Simulation summary

Compound & Space group & Functional & Result \\
\hline
Ag3F & Pmm2 & DFT (r2SCAN) & ρλ along the worst axis 83.9 ×10⁻¹⁶ Ω m² \\
Ti3IrN & Cmcm & DFT (r2SCAN) & ρλ along the worst axis 41.3 ×10⁻¹⁶ Ω m² \\
Ca2Ni2Ir & C2/c & DFT (r2SCAN) & ρλ along the worst axis 32.9 ×10⁻¹⁶ Ω m² \\
Co2NiP & I-4 & DFT (r2SCAN) & ρλ along the worst axis 40.3 ×10⁻¹⁶ Ω m²; spin polarization of the current 36 % \\
CaPt4Ge2 & P42/mnm & DFT (r2SCAN) & ρλ along the worst axis 25.3 ×10⁻¹⁶ Ω m² \\
Fe2Co4AlSi & R-3m & DFT (r2SCAN) & ρλ along the worst axis 18.6 ×10⁻¹⁶ Ω m²; spin polarization of the current 100 % \\
V4Cr & R-3m & DFT (r2SCAN) & ρλ along the worst axis 7.68 ×10⁻¹⁶ Ω m²; spin polarization of the current 27 % \\
Ca4In3Ga & P4/mmm & DFT (r2SCAN) & ρλ along the worst axis 15.2 ×10⁻¹⁶ Ω m² \\
Ag5ZnGa6 & C2/m & DFT (r2SCAN) & ρλ along the worst axis 12.5 ×10⁻¹⁶ Ω m² \\
Pt2Ag3Au2 & C2/m & DFT (r2SCAN) & ρλ along the worst axis 16.7 ×10⁻¹⁶ Ω m² \\
Y3Cu4Ge2Si2 & Immm & DFT (r2SCAN) & ρλ along the worst axis 47.0 ×10⁻¹⁶ Ω m² \\
Ta4GeB3 & P63/mmc & DFT (r2SCAN) & ρλ along the worst axis 20.6 ×10⁻¹⁶ Ω m² \\
La8RuCu2 & C2/m & DFT (r2SCAN) & ρλ along the worst axis 38.2 ×10⁻¹⁶ Ω m² \\
Ti2TaSi2 & P4/mbm & DFT (r2SCAN) & ρλ along the worst axis 23.2 ×10⁻¹⁶ Ω m² \\
Cr6O11 & P-1 & r²SCAN+U & ρλ along the worst axis 74.5 ×10⁻¹⁶ Ω m²; spin polarization of the current 100 % \\
Mg3PtIn3Ge2 & P-62m & DFT (r2SCAN) & ρλ along the worst axis 42.8 ×10⁻¹⁶ Ω m² \\
Zr3CoIr2Ga2Al & Amm2 & DFT (r2SCAN) & ρλ along the worst axis 44.5 ×10⁻¹⁶ Ω m²; spin polarization of the current -7 % \\
Zr3TiNb3N8 & R-3m & DFT (r2SCAN) & ρλ along the worst axis 14.0 ×10⁻¹⁶ Ω m² \\
Sc2Rh3Si & R-3m & DFT (r2SCAN) & ρλ along the worst axis 20.0 ×10⁻¹⁶ Ω m² \\
TiPt5As & P4/mmm & DFT (r2SCAN) & ρλ along the worst axis 29.5 ×10⁻¹⁶ Ω m² \\
RbLuCuTe3 & Cmcm & r²SCAN+rVV10 & ρλ along the worst axis 350 ×10⁻¹⁶ Ω m² \\
SrRh3 & R-3m & DFT (r2SCAN) & ρλ along the worst axis 31.6 ×10⁻¹⁶ Ω m² \\
Ni3PdPt3 & R-3 & DFT (r2SCAN) & ρλ along the worst axis 12.7 ×10⁻¹⁶ Ω m²; spin polarization of the current 48 % \\
Rh2TaIn & Pmmm & DFT (r2SCAN) & ρλ along the worst axis 24.0 ×10⁻¹⁶ Ω m² \\